DFT results

r²SCAN run on platinum rhodium oxide PtRhO4 (space group Cmmm, No. 65) finished: density = 9.42 g/cm³, cohesive energy = 4.52 eV/atom, states at Fermi level = 0.386 per eV per atom
r²SCAN+rVV10 run on gold gallium telluride AuGaTe2 (space group I-42m, No. 121) finished: density = 6.95 g/cm³, energy above competing phases = 55 meV/atom, cohesive energy = 3.17 eV/atom